We ran r²SCAN on GaPdHo [Pnma] and found that its CIE L* is 78, its redness (a*) is 4, its color parameter b* is 12 and its CIELAB chroma C* is 12.
When Sr₃Ba₂Ge₃Si₄ [P6̄2m] is calculated with r²SCAN, the CIE L* is 69, the redness (a*) is -2, the color parameter b* is -8 and the CIELAB chroma C* is 9.